Computed values

Hg8S6TeSe (Cm, No. 8) by HISS -> cell volume V 858.9 Å³, number of formula units Z 2
Zn5BeS4Te2 (R3, No. 146) by HSE06 -> cell volume V (hexagonal axes, Z = 3) 778.0 Å³, volume per atom 21.61 Å³
CsKO2 (C2/c) by SevenNet-l3i5 (machine-learned potential) -> cell volume V 379.5 Å³, number of formula units Z 4
GaAl2SrSi (I4mm, No. 107) by rev-vdW-DF2 -> cell volume V (10 atoms) 208.2 Å³
Bi2Y2Te3S3 (Pm) by r2SCAN+D3(BJ) -> cell volume V 301.3 Å³, number of atoms in the cell 10
PbCu2BeSe4 (Ama2, No. 40) by PBEsol -> cell volume V (32 atoms) 705.6 Å³
Na2HCl (P4/mmm, No. 123) by PBEsol -> cell volume V 77.24 Å³, number of formula units Z 1
Ba3TaTi2O9 (P4/mmm) by PBE -> cell volume V (15 atoms) 203.4 Å³
AgCaSeF (P4/nmm, No. 129) by r²SCAN -> cell volume V 147.0 Å³, number of formula units Z 2
BiSn4In4Sb3 (P-43m, No. 215) by r²SCAN -> cell volume V (Z = 1) 391.8 Å³
PdNi2Nb3Ti6 (Cmmm, No. 65) by r²SCAN -> cell volume V 376.8 Å³, number of formula units Z 2, volume per atom 15.70 Å³
CdZnS2 (R-3m) by PBEsol -> cell volume V (hexagonal axes, 12 atoms) 211.7 Å³